Compound & Space group & Method & Result \\
\hline
Ti$_5$Ni$_4$P$_4$ & I4/m & r²SCAN & G 111 GPa; Young modulus 279 GPa; Poisson coefficient 0.26; crystallographic density D$_x$ 6.01 g/cm3; modulus of hydrostatic compression 195 GPa; elastic anisotropy index Aᵁ 0.11 \\
Pd$_6$S & P-31c & r²SCAN & G 32 GPa; Young modulus 89 GPa \\
TaVMo$_6$ & P4/mmm & r²SCAN & G 110 GPa; Young modulus 288 GPa; Poisson coefficient 0.31; crystallographic density D$_x$ 10.8 g/cm3; modulus of hydrostatic compression 256 GPa; elastic anisotropy index Aᵁ 0.35 \\
MgZn2P2 & P-3m1 & r²SCAN & G 44 GPa; Young modulus 111 GPa \\
Ni12Ga3Si & P4/mmm & r²SCAN & G 98.7 GPa; Young modulus 256 GPa; Poisson coefficient 0.30; crystallographic density D$_x$ 8.96 g/cm3; modulus of hydrostatic compression 211 GPa; elastic anisotropy index Aᵁ 0.83 \\
BaLa$_2$Te$_4$ & Pnma & r2SCAN+rVV10 & G 19.8 GPa; Young modulus 50.7 GPa; Poisson coefficient 0.28; crystallographic density D$_x$ 5.85 g/cm3; modulus of hydrostatic compression 38.5 GPa; elastic anisotropy index Aᵁ 0.17 \\
CaZn$_2$P$_2$ & P-3m1 & r²SCAN & G 51 GPa; Young modulus 124 GPa \\
Rh$_2$PtZn$_4$ & I4/mmm & r²SCAN & G 74.0 GPa; Young modulus 193 GPa; Poisson coefficient 0.30; crystallographic density D$_x$ 10.5 g/cm3; modulus of hydrostatic compression 164 GPa; elastic anisotropy index Aᵁ 0.45 \\